orthorhombic NbCaO3 (No. 62) | r2SCAN+rVV10 | volume per atom 12.1 Å³/atom
orthorhombic ordered Cu3Sn0.5Si0.5 (No. 25) | r2SCAN | volume-normalized absorption cross section of a small nanosphere in water (400–700 nm) 15 μm²/μm³ | volume-normalized absorption cross section of a small nanosphere in water (700–1350 nm) 6.8 μm²/μm³
trigonal Sn3PbO8 (No. 154) | r2SCAN | electron density-of-states effective mass 0.34 m_0 | hole density-of-states effective mass 7.56 m_0 | smallest splitting between the lowest and next conduction bands near the conduction band minimum 1.19 eV | lightest principal electron mass 0.31 m_0 | m*_e along the heaviest axis 0.38 m_0 | magnitude of the exchange splitting of the conduction band edge 0.00 eV
Ti3WCo2 (P4/mmm) | r2SCAN + SOC | orbital moment of W for c-axis magnetisation -0.003 Bohr magnetons | orbital moment of Co for c-axis magnetisation 0.047 Bohr magnetons | cobalt orbital moment m_orb for S ∥ a 0.048 Bohr magnetons